{"compound": "LiCuPu2O2Se2", "space_group": "P-4m2", "method": "DFT-r2SCAN", "number of electrons in occupied 3d states per Cu atom": 9.8, "normalized first moment of the occupied Cu 3d projected density of states about the VBM [eV]": -2.77, "number of electrons in occupied 6d states per Pu atom": 1.3, "normalized first moment of the occupied Pu 6d projected density of states about the VBM [eV]": -4.96, "number of electrons in occupied 5f states per Pu atom": 5.2, "normalized first moment of the occupied Pu 5f projected density of states about the VBM [eV]": -1.10}
{"compound": "Pt3Au3Te8", "space_group": "R-3m", "method": "r2SCAN+rVV10", "number of electrons in occupied 5d states per Pt atom": 8.7, "mean energy of the filled platinum 5d states measured from the Fermi level [eV]": -4.28, "number of electrons in occupied 5d states per Au atom": 9.5, "mean energy of the filled gold 5d states measured from the Fermi level [eV]": -4.83, "number of electrons in occupied 5s states per Te atom": 1.9, "mean energy of the filled tellurium 5s states measured from the Fermi level [eV]": -12.13}
{"compound": "Hg2ZnCl6", "space_group": "C2/c", "method": "r2SCAN+rVV10", "number of electrons in occupied 5d states per Hg atom": 9.9, "normalized first moment of the occupied Hg 5d projected density of states about the VBM [eV]": -5.26, "number of electrons in occupied 3d states per Zn atom": 10, "normalized first moment of the occupied Zn 3d projected density of states about the VBM [eV]": -5.31, "number of electrons in occupied 3p states per Cl atom": 5.6, "normalized first moment of the occupied Cl 3p projected density of states about the VBM [eV]": -1.74}
{"compound": "La2Pd7Al12", "space_group": "P-6", "method": "DFT-r2SCAN", "number of electrons in occupied 3p states per Al atom": 2.1, "mean energy of the filled aluminum 3p states measured from the Fermi level [eV]": -3.54}
{"compound": "La2Co14B", "space_group": "P42/mnm", "method": "DFT-r2SCAN", "number of electrons in occupied 2p states per B atom": 2.8, "mean energy of the filled boron 2p states measured from the Fermi level [eV]": -4.11}
{"compound": "Ca5CdSe6", "space_group": "C2/m", "method": "r2SCAN+rVV10", "number of electrons in occupied 4d states per Cd atom": 10, "normalized first moment of the occupied Cd 4d projected density of states about the VBM [eV]": -7.77, "number of electrons in occupied 4p states per Se atom": 5.4, "normalized first moment of the occupied Se 4p projected density of states about the VBM [eV]": -1.53}
{"compound": "Na2HfGe2O7", "space_group": "P-1", "method": "DFT-r2SCAN", "number of electrons in occupied 2p states per O atom": 5.1, "normalized first moment of the occupied O 2p projected density of states about the VBM [eV]": -1.94}
{"compound": "ordered Hg0.5Cd0.5Te", "space_group": "Pmn21", "method": "r2SCAN+rVV10", "number of electrons in occupied 5p states per Te atom": 5.0, "normalized first moment of the occupied Te 5p projected density of states about the VBM [eV]": -2.25}
{"compound": "LaCeAsO2", "space_group": "I4mm", "method": "DFT-r2SCAN", "number of electrons in occupied 5d states per La atom": 1.4, "normalized first moment of the occupied La 5d projected density of states about the VBM [eV]": -3.77, "number of electrons in occupied 4f states per La atom": 0.2, "normalized first moment of the occupied La 4f projected density of states about the VBM [eV]": -2.99, "number of electrons in occupied 5d states per Ce atom": 1.6, "normalized first moment of the occupied Ce 5d projected density of states about the VBM [eV]": -4.03}
{"compound": "La3Ni4Zn7", "space_group": "C2/m", "method": "DFT-r2SCAN", "number of electrons in occupied 5d states per La atom": 2.9, "mean energy of the filled lanthanum 5d states measured from the Fermi level [eV]": -2.42, "number of electrons in occupied 4f states per La atom": 0.2, "mean energy of the filled lanthanum 4f states measured from the Fermi level [eV]": -1.52, "number of electrons in occupied 3d states per Ni atom": 9.0, "mean energy of the filled nickel 3d states measured from the Fermi level [eV]": -1.68}
{"compound": "Tl2TeI8", "space_group": "C2/m", "method": "r2SCAN+rVV10", "number of electrons in occupied 6s states per Tl atom": 1.8, "normalized first moment of the occupied Tl 6s projected density of states about the VBM [eV]": -4.43, "number of electrons in occupied 6p states per Tl atom": 1.2, "number of electrons in occupied 5s states per Te atom": 2.0, "normalized first moment of the occupied Te 5s projected density of states about the VBM [eV]": -11.61, "number of electrons in occupied 5p states per Te atom": 3.2}
{"compound": "Cs2CaNb6Cl18", "space_group": "R-3", "method": "r2SCAN+rVV10", "number of electrons in occupied 5p states per Cs atom": 6.0, "normalized first moment of the occupied Cs 5p projected density of states about the VBM [eV]": -8.33, "number of electrons in occupied 4d states per Nb atom": 3.8, "normalized first moment of the occupied Nb 4d projected density of states about the VBM [eV]": -3.10, "number of electrons in occupied 3p states per Cl atom": 5.4, "normalized first moment of the occupied Cl 3p projected density of states about the VBM [eV]": -4.27}
{"compound": "CaWN3", "space_group": "C2/m", "method": "DFT-r2SCAN", "number of electrons in occupied 5d states per W atom": 3.6, "normalized first moment of the occupied W 5d projected density of states about the VBM [eV]": -4.67, "number of electrons in occupied 2p states per N atom": 4.1, "normalized first moment of the occupied N 2p projected density of states about the VBM [eV]": -3.97}
{"compound": "ZrGaSb", "space_group": "Fdd2", "method": "DFT-r2SCAN", "number of electrons in occupied 4d states per Zr atom": 3.3, "mean energy of the filled zirconium 4d states measured from the Fermi level [eV]": -1.95, "number of electrons in occupied 4s states per Ga atom": 1.3, "mean energy of the filled gallium 4s states measured from the Fermi level [eV]": -5.86, "number of electrons in occupied 4p states per Ga atom": 2.1, "mean energy of the filled gallium 4p states measured from the Fermi level [eV]": -3.19}
{"compound": "Bi2NiTeO8", "space_group": "Cmmm", "method": "r2SCAN+U", "number of electrons in occupied 6s states per Bi atom": 1.5, "mean energy of the filled bismuth 6s states measured from the Fermi level [eV]": -8.99, "number of electrons in occupied 6p states per Bi atom": 1.1, "mean energy of the filled bismuth 6p states measured from the Fermi level [eV]": -5.35, "number of electrons in occupied 3d states per Ni atom": 8.2, "mean energy of the filled nickel 3d states measured from the Fermi level [eV]": -3.82}
{"compound": "La2Zr2O5S2", "space_group": "I4/mmm", "method": "DFT-r2SCAN", "number of electrons in occupied 5d states per La atom": 1.5, "normalized first moment of the occupied La 5d projected density of states about the VBM [eV]": -2.97, "number of electrons in occupied 4f states per La atom": 0.2, "normalized first moment of the occupied La 4f projected density of states about the VBM [eV]": -1.74, "number of electrons in occupied 4d states per Zr atom": 1.8, "normalized first moment of the occupied Zr 4d projected density of states about the VBM [eV]": -4.07}
{"compound": "Mg6In5Bi", "space_group": "Cmmm", "method": "DFT-r2SCAN", "number of electrons in occupied 5s states per In atom": 1.5, "mean energy of the filled indium 5s states measured from the Fermi level [eV]": -5.38, "number of electrons in occupied 5p states per In atom": 2.8, "mean energy of the filled indium 5p states measured from the Fermi level [eV]": -2.98, "number of electrons in occupied 6s states per Bi atom": 1.9, "mean energy of the filled bismuth 6s states measured from the Fermi level [eV]": -11.16}
{"compound": "FrOsF6", "space_group": "R-3m", "method": "DFT-r2SCAN", "number of electrons in occupied 5d states per Os atom": 5.0, "normalized first moment of the occupied Os 5d projected density of states about the VBM [eV]": -4.25, "number of electrons in occupied 2p states per F atom": 5.5, "normalized first moment of the occupied F 2p projected density of states about the VBM [eV]": -3.84}
{"compound": "K4PuO4", "space_group": "P-1", "method": "r2SCAN+rVV10", "number of electrons in occupied 2p states per O atom": 4.8, "normalized first moment of the occupied O 2p projected density of states about the VBM [eV]": -3.87}
{"compound": "Ca3InAs3", "space_group": "Pnma", "method": "r2SCAN+rVV10", "number of electrons in occupied 5s states per In atom": 1.1, "normalized first moment of the occupied In 5s projected density of states about the VBM [eV]": -6.51, "number of electrons in occupied 5p states per In atom": 2.0, "number of electrons in occupied 4s states per As atom": 1.7, "normalized first moment of the occupied As 4s projected density of states about the VBM [eV]": -10.15, "number of electrons in occupied 4p states per As atom": 4.5}
{"compound": "Ba2Pd5Ag5", "space_group": "Pmmm", "method": "DFT-r2SCAN", "number of electrons in occupied 5p states per Ba atom": 6.0, "mean energy of the filled barium 5p states measured from the Fermi level [eV]": -13.58, "number of electrons in occupied 4d states per Pd atom": 9.6, "mean energy of the filled palladium 4d states measured from the Fermi level [eV]": -2.12, "number of electrons in occupied 4d states per Ag atom": 9.9, "mean energy of the filled silver 4d states measured from the Fermi level [eV]": -4.72}
{"compound": "BaMnUO6", "space_group": "P312", "method": "r2SCAN+U", "number of electrons in occupied 5p states per Ba atom": 5.9, "normalized first moment of the occupied Ba 5p projected density of states about the VBM [eV]": -10.35, "number of electrons in occupied 3d states per Mn atom": 4.8, "normalized first moment of the occupied Mn 3d projected density of states about the VBM [eV]": -3.65, "number of electrons in occupied 6d states per U atom": 1.7, "normalized first moment of the occupied U 6d projected density of states about the VBM [eV]": -3.38}
{"compound": "Y2Pt3In5", "space_group": "Cmc21", "method": "DFT-r2SCAN", "number of electrons in occupied 5p states per In atom": 2.1, "mean energy of the filled indium 5p states measured from the Fermi level [eV]": -3.23}
{"compound": "pyrite-type SnO2", "method": "DFT-r2SCAN", "number of electrons in occupied 5s states per Sn atom": 0.7, "normalized first moment of the occupied Sn 5s projected density of states about the VBM [eV]": -6.58, "number of electrons in occupied 5p states per Sn atom": 0.9, "normalized first moment of the occupied Sn 5p projected density of states about the VBM [eV]": -3.85, "number of electrons in occupied 2p states per O atom": 5.0, "normalized first moment of the occupied O 2p projected density of states about the VBM [eV]": -2.34}